Computed values

DFT-PBEsol gives Na6VWO8 (P2) a volume of the unit cell (16 atoms) of 185.4 Å³.
SevenNet-0 (machine-learned potential) gives BaNi2Ga2 (I4/mmm) a volume of the unit cell of 193.0 Å³ and a number of atoms in the cell of 10.
AM05 predicts that monoclinic CuMgAlSe₃ (copper magnesium aluminum selenide) (#8) has a volume of the unit cell of 282.6 Å³, a number of atoms in the cell of 12 and a volume per atom of 23.55 Å³.
LAK gives tetragonal Ba₂TaSnO₆ (barium tantalum tin oxide) (#123) a volume of the unit cell (10 atoms) of 149.6 Å³.
BEEF-vdW gives orthorhombic CaHfNb₂B₈ (calcium hafnium niobium boride) (#71) a volume of the unit cell of 237.8 Å³ and a number of atoms in the cell of 24.
PET-OMAD-S (machine-learned potential) predicts that rhombohedral BaSrCuGe (barium strontium copper germanide) (#160) has a volume of the unit cell (hexagonal axes, 12 atoms) of 412.6 Å³ and a volume per atom of 34.39 Å³.
optB88-vdW gives tetragonal Sr₂TiNbO₆ (strontium titanium niobium oxide) (#123) a volume of the unit cell (Z = 1) of 128.6 Å³.
DFT (r2SCAN) gives Ca16PdAl12 (Cm) a volume of the unit cell (58 atoms) of 1578 Å³.
DFT (r2SCAN) predicts that monoclinic LaNb₃O₉ (lanthanum niobium oxide) (#11) has a volume of the unit cell (Z = 2) of 341.6 Å³.
DFT-PBEsol gives monoclinic AcGaO₃ (actinium gallium oxide) (#8) a volume of the unit cell of 153.5 Å³ and a number of formula units Z of 2.
PET-OMat-S (machine-learned potential) gives orthorhombic CaZnGe (calcium zinc germanide) (#63) a volume of the unit cell of 261.3 Å³ and a number of formula units Z of 4.
SevenNet-l3i5 (machine-learned potential) predicts that tetragonal ordered Ba₀.₅Sr₀.₅HfO₃ (#123) has a volume of the unit cell (10 atoms) of 145.2 Å³.
DFT (LDA) predicts that rock-salt GeSe (Fm-3m) has a volume of the unit cell of 167.6 Å³ and a number of atoms in the cell of 8.
DFT-PBEsol gives triclinic Zr₃Se₄ (zirconium selenide) (#2) a volume of the unit cell of 153.7 Å³ and a number of formula units Z of 1.
DFT-PBE predicts that orthorhombic Ti₂ZrMoSi₄ (titanium zirconium molybdenum silicide) (#25) has a volume of the unit cell (8 atoms) of 126.6 Å³.
DFT (r2SCAN) gives trigonal LuSnSbO₆ (#149) a volume of the unit cell (Z = 1) of 109.9 Å³.